1. Mg1 Sc1 Ti1 (space group P4/nmm): HSE electronic DOS in a window of about ±0.2 eV centered on the Fermi energy 0.681 states/eV per atom